DFT results

When lithium aluminum sulfate (C2/m) is calculated with DFT (r2SCAN), the V/N is 10.8 Å³ per atom. When RhCuAl₄ (I422) is calculated with DFT (PBEsol), the compression modulus is 127 GPa. We ran PBE+D3(BJ) on a sheet of SnGeS2Se2 (Pm) (2 layers) and found that its cleavage energy Ecl is 0.37 J/m^2. When MgB₂Te₂Cl₂ (P3m1) is calculated with r2SCAN+rVV10, the density is 4.11 g/cm³, the energy relative to competing phases is 98 meV atom⁻¹ and the cohesive energy Ec is 4.01 eV/atom. When MnAl2O4 spinel (Fd-3m) (double counting: following, kelvin: 600) is calculated with PBEsol+DMFT at 600 K, the magnetic-ion PDOS normalized to the total DOS at the poorer DMFT gap edge (0 when the gap is absent or determined by a wide band) is 0.0 % and the average long-lived magnetic moment of the Mn atoms from DMFT is 4.8 μB. When Li3Cu3Zn2Si4 (P-6m2) is calculated with a learned potential, which relaxed it where DFT didn't, the equilibrium volume predicted by a machine-learned interatomic potential is 13.41 Å³ per atom, the ML-potential formation energy at its own relaxed geometry is 0.002 eV/atom and the energy above hull after MLIP-only relaxation is 180 meV atom⁻¹. When NaAgC₂ (P4/mmm) is calculated with r2SCAN+rVV10, the magnetic moment per atom is 0.00 μB per atom. When KPbAs (P6₃/mmc) is calculated with DFT (r2SCAN), the magnetic moment per atom is 0.00 μB per atom. When an isolated sheet of WSeTe (bilayer, one layer rotated by 180°, Te at the hollow site) is calculated with PBE+D3(BJ) (remark: doubtful), the ionisation energy is 5.25 eV. We ran DFT (PBE) on Gd₆ZnAl₃ (Cmm2) and found that its magnetic moment per atom is 4.69 μB per atom. When Li₂ThIn (Fm3̄m) is calculated with DFT (r2SCAN), the ΔHf is -0.18 eV/atom. We ran DFT (PBE) on CsNbCl6 (P6322) and found that its density is 1.91 g/cm³ and its cohesive energy Ec is 3.58 eV/atom.